Calculated properties

With TM, we obtain for Ni2CuIn4 (I4/mmm) an enthalpy of formation of -0.1 eV/atom. With HSE06, we obtain for Ag3InGa2Se6 (C2/m) (remark: doubtful: it includes the strain energy of another functional's geometry) an enthalpy of formation of -0.4 eV/atom. With r2SCAN, we obtain for MoAg2 (Cmcm) an enthalpy of formation of 0.6 eV/atom. Calculations on CrAuAl2 (P4/mmm) with r2SCAN yield an enthalpy of formation of -0.3 eV/atom. Calculations on Sr2MgReO6 (C2/m) with r2SCAN yield an enthalpy of formation of -2.7 eV/atom. Calculations on Sc4SbSe2S (P2/m) with r2SCAN yield an enthalpy of formation of -1.7 eV/atom. Calculations on Tb4CO3 (P2/c) with r2SCAN yield an enthalpy of formation of -2.6 eV/atom. With r2SCAN, we obtain for Y2O2Se (P-3m1) an enthalpy of formation of -3.4 eV/atom.